Calculated properties

compound  space group  case  theory  heat-carrier mean free path (median) [nm]  median velocity of the phonons responsible for heat conduction [km s⁻¹]  median phonon scattering time for heat-carrying modes [ps]
ScCuS2  P3m1, trigonal  at a temperature of 300 K  r2SCAN  63  3.0  18